Calculated properties

When V3Mn6Al2Ga [Immm] is calculated with SevenNet-0 (machine-learned potential), the unit cell volume is 295.1 Å³ and the number of formula units Z is 2.

When LuSbO3 [Pnma] is calculated with r2SCAN, the unit cell volume (Z = 4) is 283.8 Å³.

When Cs2Sn2Se2S [C2/m] is calculated with r2SCAN+rVV10, the unit cell volume is 479.9 Å³ and the number of formula units Z is 2.

We ran PBEsol on Pd2Ag5 [C2/c] and found that its unit cell volume is 447.7 Å³, its number of atoms in the cell is 28 and its volume per atom is 15.99 Å³.

When Pb2Bi2O4S [P2/m] is calculated with rev-vdW-DF2, the unit cell volume (9 atoms) is 197.5 Å³ and the volume per atom is 21.94 Å³.

We ran r2SCAN on V3MoAl [P-1] and found that its unit cell volume (Z = 4) is 281.8 Å³.

We ran r2SCAN on Rh2In2Sn [P-3m1] and found that its unit cell volume is 95.58 Å³ and its number of formula units Z is 1.

We ran PBEsol on NaCl-type vanadium monohydride and found that its unit cell volume is 59.44 Å³ and its number of atoms in the cell is 8.

When TiNiSi4 [R-3m] is calculated with PET-OMat-S (machine-learned potential), the unit cell volume (hexagonal axes, Z = 3) is 267.2 Å³ and the volume per atom is 14.84 Å³.

We ran r2SCAN+rVV10 on Bi2GeS5 [Cmc21] and found that its unit cell volume is 785.9 Å³, its number of formula units Z is 4 and its volume per atom is 24.56 Å³.

When Hf3Te2 [I4/mmm] is calculated with r2SCAN+rVV10, the unit cell volume is 247.6 Å³ and the number of formula units Z is 2.

We ran rVV10 on 1T-niobium disulfide and found that its unit cell volume (Z = 1) is 59.64 Å³.

When RaBi2Te4 [Pnma] is calculated with r2SCAN+rVV10, the unit cell volume is 1054 Å³, the number of atoms in the cell is 28 and the volume per atom is 37.66 Å³.

We ran r2SCAN on CuSc7S5 [Cmcm] and found that its unit cell volume is 958.9 Å³, its number of formula units Z is 4 and its volume per atom is 18.44 Å³.

When LaSc3S6 [P21/m] is calculated with r2SCAN, the unit cell volume is 424.0 Å³ and the number of atoms in the cell is 20.

When Hf4InC2 [Cmcm] is calculated with r2SCAN, the unit cell volume is 465.6 Å³, the number of atoms in the cell is 28 and the volume per atom is 16.63 Å³.